{"compound": "bilayer Sb2AsS2", "method": "r2SCAN+rVV10", "remark": "this method failed a lab check: normal stiffness", "out-of-plane interlayer force constant per unit area [GPa/nm]": 102}
{"compound": "LiAlP₂S₆ homobilayer", "method": "r2SCAN+rVV10", "out-of-plane interlayer force constant per unit area [GPa/nm]": 44.8, "in-plane interlayer spring constant per unit area (k_∥) [GPa/nm]": 13.9, "z_min(upper-layer nuclei) − z_max(lower-layer nuclei) [Å]": 2.93}